## RbCu2VS4 in No. 40, S interstitial (S_i)
hybrid DFT (HSE06) results
acceptor level (0/-1) above Ev: 1.83 eV
acceptor level (0/-1) below Ec: 0.31 eV

## YVO4 in I41/amd, V vacancy
r2SCAN with HSE06 band edges results
remark: further charges may be stable
transition level (-1/-3) above Ev: 3.77 eV
transition level (-1/-3) below Ec: 0.72 eV
transition level (-3/-5) above Ev: 4.04 eV
transition level (-3/-5) below Ec: 0.45 eV

## rock salt SrSe in No. 225, Li-on-Sr substitution (Li_Sr)
r2SCAN+rVV10 with HSE06 band edges results
remark: further charges may be stable
acceptor level (0/-1) above Ev: 0.50 eV
acceptor level (0/-1) below Ec: 2.57 eV

## amorphous AlO (atomic ratio Al:O = 40:60), Ga-on-Al substitution (Ga_Al), mean over sites
hybrid DFT (HSE06) results
remark: this method failed its lab check; a learned potential made the glass; often metastable
acceptor level (0/-1) above Ev: 5.59 eV
acceptor level (0/-1) below Ec: -0.13 eV

## BaAgAs in P63/mmc, La on Ba's site
hybrid DFT (HSE06) results
donor level (+1/0) above Ev: 0.69 eV
donor level (+1/0) below Ec: 0.00 eV

## beta-Ga2O3 in C2/m, N on O's site next to Zn on Ga's site
DFT (r2SCAN) results
triple donor level (+3/+2) above Ev: 0.22 eV
acceptor level (0/-1) above Ev: 1.13 eV
double acceptor level (-1/-2) above Ev: 2.38 eV

## BaSn(PO4)2 in C2/m, K on Ba's site
DD-RSH-CAM results
remark: further charges may be stable
acceptor level (0/-1) above Ev: 2.45 eV
acceptor level (0/-1) below Ec: 6.06 eV

## InSbS3 in No. 62, In interstitial (In_i)
r2SCAN+rVV10 with HSE06 band edges results
remark: further charges may be stable
transition level (+3/+1) above Ev: 1.38 eV
transition level (+3/+1) below Ec: 0.75 eV

## α-quartz GeO2 in No. 152, As-on-Ge substitution (As_Ge)
hybrid DFT (HSE06) results
transition level (+1/-1) above Ev: 4.29 eV
transition level (+1/-1) below Ec: 1.31 eV

## Ba3In2P4 in No. 15, missing Ba atom (V_Ba), site 4e at 0 0.1 0.25
hybrid DFT (HSE06) results
transition level (+4/+2) above Ev: 0.25 eV
transition level (+4/+2) below Ec: 1.57 eV
transition level (+2/0) above Ev: 0.32 eV
transition level (+2/0) below Ec: 1.50 eV
transition level (0/-2) above Ev: 0.45 eV
transition level (0/-2) below Ec: 1.37 eV

## CuInGeSe4 in I-4, Cu vacancy
hybrid DFT (HSE06) results
acceptor level (0/-1) above Ev: 0.07 eV
acceptor level (0/-1) below Ec: 1.67 eV

## Ag2GeS3 in No. 36, vanadium-on-Ge substitution
hybrid DFT (HSE06) results
acceptor level (0/-1) above Ev: 0.98 eV
acceptor level (0/-1) below Ec: 0.66 eV

## SrLa2S2F4 in No. 139, antisite S on the F sublattice (S_F)
r2SCAN with HSE06 band edges results
acceptor level (0/-1) above Ev: 1.26 eV
acceptor level (0/-1) below Ec: 1.49 eV

## α-MoO3, interstitial Cu (Cu_i)
r2SCAN+rVV10 with HSE06 band edges results
remark: further charges may be stable
triple donor level (+3/+2) above Ev: 0.45 eV
triple donor level (+3/+2) below Ec: 2.82 eV
double donor level (+2/+1) above Ev: 1.85 eV
double donor level (+2/+1) below Ec: 1.42 eV
donor level (+1/0) above Ev: 3.16 eV
donor level (+1/0) below Ec: 0.12 eV

## HfZrO4 in No. 7, W-Mg pair (W_Hf–Mg_Hf), an ordered alloy
PBE0 results
remark: the host may rearrange around Mg_Hf–W_Hf(+3); the host may rearrange around Mg_Hf–W_Hf(+2)
triple donor level (+3/+2) above Ev: 0.96 eV

## SnS2 in Fd-3m, Nd on Sn's site
r2SCAN with HSE06 band edges results
remark: further charges may be stable; 4f levels left out
transition level (+1/-1) above Ev: 0.50 eV
transition level (+1/-1) below Ec: 1.57 eV